{"formula": "SbSeBr (antimony selenobromide)", "sg": "P3m1, trigonal", "case": "P3m1 order with 12% unlike pairs", "xc": "rSCAN", "remark": "doubtful: it includes the strain energy of another functional's geometry", "energy relative to the ordered P63mc structure [meV per atom]": 172.5}